Within r2SCAN, CeFe₂Ge₂ (I4/mmm) is found to have a per-atom electron population of the occupied Ge(4s) states of 1.3, an E_F-referenced center of mass of the occupied Ge 4s partial DOS of -9.05 eV, a per-atom electron population of the occupied Ge(4p) states of 3.1 and an E_F-referenced center of mass of the occupied Ge 4p partial DOS of -3.02 eV.

Within r2SCAN+U, MgCr₃Am₄O₁₂ (P1̄) is found to have an average Bader volume per Mg atom of 4.2 Å3, an average Bader volume per Cr atom of 7.3 Å3, an average Bader volume per Am atom of 16.4 Å3 and an average Bader volume per O atom of 11.4 Å3.